monoclinic Ru2S3Sb (space group C2/m)
functional: r2SCAN+rVV10
net magnetic moment: 0.00 μB per formula unit

B3O3F3 (space group R3)
functional: r2SCAN+D4
net magnetic moment: 0.00 μB per formula unit